Calculations on RbLu2CuSe3S [Cmcm] with r2SCAN yield a me* of 0.55 m₀.

Calculations on trigonal TlCaScCl₆ [P3̄1c] with r2SCAN+rVV10 yield a me* of 3.70 m₀.